crystal & symmetry & case & functional & remark & result \\
\hline
Sc7Pd2Te2 & Imm2, no. 44 & - & PET-OMat-S (machine-learned potential) & - & formation enthalpy -0.8 eV/atom \\
AuCu3-type PuAl3 & - & neutral vacant Al site, 32-atom host supercell, Pu-rich regime & PET-OMat-S (machine-learned potential) & - & formation energy E_f 1.5 eV \\
ZrTiCS & P-3m1, no. 164 & - & r2SCAN & - & reflectivity at 450 nm 36 %; reflectivity at 550 nm 44 %; reflectivity at 633 nm 50 %; reflectivity at 650 nm 50 % \\
Tl2CdSiTe4 & I-42m, no. 121 & - & r²SCAN+SOC & - & SOC-induced valence-band spin splitting 0.00 meV; valence-band spin-splitting constant 0.07 eV Å; conduction-band spin splitting Δ_c 1 meV \\
talc (Mg3Si4O10(OH)2) & P-1, no. 2 & holes & r²SCAN+SOC & The holes are so heavy that they may hop rather than move in bands, which the calculation assumes & max. power factor/τ (T = 300 K) 12 ×10¹⁰ W/(m K² s); max. power factor/τ (T = 600 K) 20 ×10¹⁰ W/(m K² s); max. power factor/τ (T = 900 K) 22 ×10¹⁰ W/(m K² s) \\
LaIrAl & Pnma & - & r2SCAN & - & mean atomic volume 21 Å³/atom \\
K2CuRhCl6 & Fm-3m, no. 225 & - & r2SCAN & - & energy above the hull (EAH) 19 meV per atom; cohesive energy (E_coh) 3.26 eV/atom; density 3.36 g/cm^3 \\
ZnMo2O6 & P1, no. 1 & - & HSE06 & - & calculated VBM–CBM gap 1.7 eV \\